DFT (PBEsol) run on Cu2NiZn (space group No. 123) finished: mean linear thermal expansion at 300 K in the full quasi-harmonic approximation by PBEsol = 14.8 10⁻⁶/K, share of the positive part of the expansion at 300 K that modes with a negative Grüneisen parameter cancel, by PBEsol = 0.00 %